| Compound | Space group | Functional | Result | measured |
|---|---|---|---|---|
| USeI | No. 59 | r²SCAN+rVV10 | electron effective mass me* along the b direction 1.6 m₀; conduction-band effective mass along a 2.4 m₀; electron effective mass along [001] 5.0 m₀ | - |
| UPb2RbBr8 | No. 10 | r²SCAN+U | electron effective mass me* along the b direction 0.37 m₀; effective mass of electrons at an angle of 11° to the crystallographic c axis 1.4 m₀; me* at 11° from the (100) plane normal 3.3 m₀ | - |
| wurtzite AlSb | No. 186 | r²SCAN+rVV10 | in-plane (ab) electron effective mass 0.27 m₀; electron effective mass along [001] 0.37 m₀ | AlSb (F-43m): electron mass 0.3 m_e (optical); AlSb (zincblende, F-43m): electron mass 0.39 m_e |
| CoCuTlCl5 | No. 1 | r²SCAN+U+rVV10 | effective mass of electrons at an angle of 14° to the crystallographic c axis 24 m₀; conduction-band effective mass at 6° to the b direction 46 m₀ | - |
| Y2CuAuO4 | P-6m2 | r²SCAN | in-plane (ab) electron effective mass 0.50 m₀; electron effective mass along [001] 1.1 m₀ | - |
| Ag6Si2O7 | No. 12 | r²SCAN | effective mass of electrons at an angle of 3° to the crystallographic a axis 0.43 m₀; electron effective mass me* along the b direction 0.56 m₀; me* at 3° from the ab-plane normal 0.70 m₀ | - |
| HSCl7 | No. 2 | r²SCAN+rVV10 | electron effective mass at 3° from [1−10] 0.97 m₀; electron effective mass at 6° from [11−1] 1.1 m₀; electron effective mass at 13° from [111] 1.8 m₀ | - |
| Bi3Mg3La | No. 176 | r²SCAN+rVV10 | in-plane (ab) electron effective mass 2.8 m₀; electron effective mass along [001] 0.27 m₀ | - |
| RuSeS | Pmn21 | r²SCAN | electron effective mass me* along the b direction 0.41 m₀; conduction-band effective mass along a 0.43 m₀; electron effective mass along [001] 2.9 m₀ | - |
| AlScBa2S5 | No. 36 | r²SCAN+rVV10 | conduction-band effective mass along a 0.36 m₀; electron effective mass along [001] 0.65 m₀; electron effective mass me* along the b direction 1.7 m₀ | - |
| FeAgKBr5 | No. 15 | r²SCAN+U+rVV10 | electron effective mass me* along the b direction 9.7 m₀; electron effective mass at 10° from [101] 13 m₀; electron effective mass at 8° from [10−1] 25 m₀ | - |
| Sc2Ti2O5S2 | I4/mmm | r²SCAN | in-plane (ab) electron effective mass 0.64 m₀ | - |
| C9H13F6N2O2PRu | No. 1 | r²SCAN+rVV10 | electron effective mass at 6° from [101] 15 m₀ | - |
| AlNaSi3O8 | No. 7 | r²SCAN | effective mass of electrons normal to the (100) plane 0.50 m₀; electron effective mass along [001] 0.51 m₀; electron effective mass me* along the b direction 0.52 m₀ | - |
| MnLuCsSe3 | No. 63 | r²SCAN+rVV10 | electron effective mass along [001] 1.3 m₀; conduction-band effective mass along a 2.0 m₀; electron effective mass me* along the b direction 22 m₀ | - |
| InPbCsF6 | No. 74 | r²SCAN | conduction-band effective mass along a 0.91 m₀; electron effective mass me* along the b direction 1.0 m₀; electron effective mass along [001] 1.3 m₀ | - |